Calculated properties

## Cd₂HgS₃ (Cm, #8), P_S defect (site 2 of 6), 1 in 18
MS-B86bl results
remark: doubtful: it includes the strain energy of another functional's geometry
energy of substitution: 2.0 eV

## Zr3N4 (Pnma), P on N's site, site 4c at 0.36 0.25 0.48
HSE06 results
(0/2+) transition level above the valence band: 0.44 eV
(0/2+) transition level below the conduction band: 1.54 eV

## Mn(CO₃)₂ (R-3, #148)
r²SCAN+U+rVV10 results
magnetic moment: 0.3 Bohr magnetons per atom

## Sc₇TiN₈ (Fm-3m, #225), spin-orbit: if heavy
phonons alone in r²SCAN, at 300 K results
resistivity due to electron-phonon scattering at room temperature: 20.41 μΩ-cm
electron λ_mfp (300 K, r2SCAN, any SOC correction applied): 13.1 nm

## Co23B6 (Fm-3m)
r2SCAN results
max. phonon frequency: 582 cm⁻¹
first moment of the normalized phonon density of states: 274 cm⁻¹
ΘD from the first moment of the phonon DOS: 526 K
width of the largest phonon bandgap: 133 cm⁻¹
E_ZPE: 51.0 meV/atom
isochoric specific heat capacity (298 K): 0.432 J/(g K)

## Cs2CrH5 (P4/mmm)
r2SCAN results
electric field gradient Vzz at Cs: -15.3 ×10²¹ V/m²
EFG asymmetry (Cs): 0.60
size of the Cs NMR quadrupolar coupling CQ: 1.27 MHz
highest nuclear quadrupole resonance frequency of cesium: 0.261 MHz
electric field gradient Vzz at Cr: 10.4 ×10²¹ V/m²
EFG asymmetry (Cr): 0.00

## Er3Pd2CuIn3 (P-62m)
r²SCAN with the coupling to phonons results
Sommerfeld coefficient γ (r2SCAN, SOC-corrected where applicable): 19.82 mJ/(mol K²)

## In₀.₀₆₂₅Al₀.₉₃₇₅N/GaN interface, coherently strained to (0001)-oriented GaN
HSE06 + spin-orbit coupling results
conduction band offset Ec(GaN) − Ec(In₀.₀₆₂₅Al₀.₉₃₇₅N): -0.974 eV
calculated band gap Eg of In₀.₀₆₂₅Al₀.₉₃₇₅N: 4.718 eV
calculated band gap Eg of GaN: 3.223 eV

## Cu₃VTe₃Se(11-20) slab (R3m, #160), a half layer of Cu₂Te₂ termination above CuVTeSe
r2SCAN results
mean in-plane tensile surface stress: 0.2 N/m

## SrPd₂Ag (R-3m, #166)
r2SCAN results
interband ε2 averaged over 800–2500 nm: 22

## RuPtGaAl (F-43m, #216)
r2SCAN results
N(EF) including spin-orbit coupling: 0.32 per eV per atom

## YScCF₂ (P3m1, #156)
r2SCAN results
remark: signs depend on the cell's orientation
second-order nonlinear coefficient d22: 18.1 pm/V
second-order nonlinear coefficient d33: 5.75 pm/V
second-order nonlinear coefficient d31: -0.26 pm/V